First-principles data

crystal & space group & functional & remark & result \\
\hline
Sc$_6$Cu$_6$Be$_{14}$Zn$_3$ & No. 166 & r2SCAN & - & conventional cell volume (hexagonal axes) 1065 Å³; number of atoms in the cell 87 \\
NaAgInF$_6$ & No. 102 & r2SCAN & - & unit cell volume 256.7 Å³; number of atoms in the cell 18 \\
Ti8Ta & I4/mmm & PBEsol & - & unit cell volume 302.4 Å³; number of formula units Z 2 \\
Cu2Be2O5 & Pca21 & r2SCAN & - & unit cell volume 652.3 Å³; number of formula units Z 8 \\
Mg$_2$ScNbO$_6$ & No. 225 & SevenNet-l3i5 (machine-learned potential) & - & unit cell volume 517.1 Å³; number of atoms in the cell 40 \\
Ga5N4Sb & Imm2 & GFN1-xTB (tight binding) & doubtful: the cell isn't fully relaxed & unit cell volume (20 atoms) 298.0 Å³ \\
α-CuInSe$_2$ & - & WC & - & volume of the unit cell (16 atoms) 396.2 Å³; volume per atom 24.76 Å³ \\
Mo2WC3 & R32 & PET-MAD-S 1.6 (machine-learned potential) & - & volume of the unit cell (hexagonal axes) 187.9 Å³; number of atoms in the cell 18; volume per atom 10.44 Å³ \\
Hf2GeSiO8 & I-4 & r2SCAN & - & unit cell volume 238.7 Å³; number of atoms in the cell 24; volume per atom 9.948 Å³ \\
TiAg & No. 164 & LDA & - & cell volume V 64.57 Å³; number of formula units Z 2 \\
GaN & - & r2SCAN+D3(BJ) & - & cell volume V 46.38 Å³; number of atoms in the cell 4; volume per atom 11.59 Å³ \\
Fe$_5$Pt$_6$Cu & No. 65 & r2SCAN & - & volume of the unit cell 333.6 Å³; number of atoms in the cell 24 \\
AuIn$_2$ & No. 140 & PET-MAD-S 1.6 (machine-learned potential) & - & unit cell volume 268.9 Å³; number of atoms in the cell 12; volume per atom 22.41 Å³ \\
Ba$_5$Ta$_4$O$_{15}$ & No. 164 & PET-OMat-S (machine-learned potential) & - & volume of the conventional unit cell (Z = 1) 356.9 Å³; volume per atom 14.87 Å³ \\
Li$_2$Pb$_2$Mg$_2$O$_5$ & No. 164 & MACE-MPA-0 (machine-learned potential) & - & volume of the conventional unit cell (Z = 1) 135.2 Å³ \\
YRu$_2$Si$_2$ & No. 139 & PBE & - & unit cell volume (10 atoms) 167.6 Å³ \\